First-principles data

We ran r2SCAN+rVV10 on PtSn3Se4S4 (P-3m1) and found that its unit cell volume (12 atoms) is 282.6 Å³ and its volume per atom is 23.55 Å³. We ran r2SCAN+rVV10 on AgHgAsF6 (P312) and found that its unit-cell volume (Z = 1) is 133.4 Å³. We ran PBEsol on TiCuB (Cmcm) and found that its volume of the unit cell is 127.4 Å³ and its number of atoms in the cell is 12. We ran MACE-MPA-0 (machine-learned potential) on AuPt (Pmmn, no. 59) and found that its unit-cell volume (4 atoms) is 67.23 Å³. When Ti2O3 (Immm, no. 71) is calculated with PBEsol, the unit cell volume (10 atoms) is 102.7 Å³. When Zn2SeTe (R3m, no. 160) is calculated with PBEsol, the volume of the unit cell (hexagonal axes, 48 atoms) is 1206 Å³. We ran PBE on CoCuSi2 (Pmn21) and found that its unit cell volume (Z = 2) is 101.1 Å³ and its volume per atom is 12.64 Å³. We ran r2SCAN on NbTe4 (P4/mcc, no. 124) and found that its unit-cell volume is 303.2 Å³ and its number of atoms in the cell is 10. When YbC6 (P63/mmc, no. 194) is calculated with PET-OMat-S (machine-learned potential), the conventional cell volume is 139.4 Å³ and the number of atoms in the cell is 14. When BaHf2N3 (Immm, no. 71) is calculated with r2SCAN, the unit-cell volume (Z = 2) is 184.6 Å³. We ran r2SCAN on Y3AlC (Pm-3m, no. 221) and found that its cell volume V (5 atoms) is 116.7 Å³. We ran MACE-MPA-0 (machine-learned potential) on LuCoNiAs2 (P4/nmm, no. 129) and found that its volume of the conventional unit cell is 154.5 Å³ and its number of atoms in the cell is 10. We ran r2SCAN+rVV10 on Hg4SeS3 (Pmn21, no. 31) and found that its volume of the conventional unit cell is 422.9 Å³, its number of atoms in the cell is 16 and its volume per atom is 26.43 Å³. When HfMo2 (Fd-3m) is calculated with HSE06, the cell volume V is 422.9 Å³ and the number of formula units Z is 8. When In3AlGa2Sb6 (P31m, no. 157) is calculated with LDA, the cell volume is 367.1 Å³ and the number of atoms in the cell is 12. When YSn2TaN4 (C2/c, no. 15) is calculated with r2SCAN+rVV10, the cell volume is 545.3 Å³ and the number of formula units Z is 4. When berthierite (FeSb2S4) (Pnma, no. 62) is calculated with r2SCAN (remark: doubtful), the volume of the conventional unit cell is 571.9 Å³ and the number of formula units Z is 4. When cementite-type Cr3C is calculated with r2SCAN+rVV10, the cell volume (16 atoms) is 151.9 Å³. When CsAu5Se3 (P-3m1, no. 164) is calculated with PBE, the cell volume V (Z = 2) is 638.5 Å³ and the volume per atom is 35.47 Å³. We ran HSE06 on orthorhombic MgSnN2 and found that its unit cell volume is 221.3 Å³ and its number of formula units Z is 4. We ran MACE-MPA-0 (machine-learned potential) on Ti3Co2Ni2Zn (Cm, no. 8) and found that its unit cell volume is 208.6 Å³, its number of formula units Z is 2 and its volume per atom is 13.04 Å³. When Zr3C2 (P63/mmc) is calculated with PET-OMat-S (machine-learned potential), the unit-cell volume (Z = 2) is 160.0 Å³. When hexagonal InGaO3 (P63/mmc) is calculated with PBE, the volume of the conventional unit cell is 119.8 Å³ and the number of atoms in the cell is 10. When AsOBr (P4/nmm) is calculated with vdW-DF-cx, the cell volume is 105.9 Å³ and the number of formula units Z is 2. When Ti4AgAl5 (P4/mmm, no. 123) is calculated with PBEsol, the unit-cell volume (Z = 1) is 158.1 Å³. We ran r2SCAN on Ba3SrRu2O9 (P-3m1, no. 164) (remark: doubtful: the cell isn't fully relaxed) and found that its unit cell volume is 217.1 Å³, its number of atoms in the cell is 15 and its volume per atom is 14.48 Å³. When TiMo7 (Im-3m, no. 229) is calculated with r2SCAN, the volume of the conventional unit cell (Z = 2) is 249.1 Å³ and the volume per atom is 15.57 Å³. When Rb2LiYF6 (Fm-3m, no. 225) is calculated with r2SCAN, the volume of the conventional unit cell (40 atoms) is 620.0 Å³. When NaLaSeS (C2/m, no. 12) is calculated with r2SCAN, the unit cell volume is 432.4 Å³ and the number of formula units Z is 4. When Sr4Al3Si (Pmm2, no. 25) is calculated with r2SCAN, the cell volume V (8 atoms) is 257.1 Å³. We ran PBEsol on BaFe2Si2 (I4/mmm) and found that its volume of the conventional unit cell is 182.8 Å³ and its number of atoms in the cell is 10. We ran r2SCAN on CoPd4P (Cmcm, no. 63) and found that its unit cell volume (24 atoms) is 341.3 Å³.